DFT results

DFT (r2SCAN) gives the 155Gd Mössbauer effect in La5Gd3O12 (P1) an average Mössbauer isomer shift (IS) referenced to a source in a matrix of SmPd3 of 0.51 mm/s.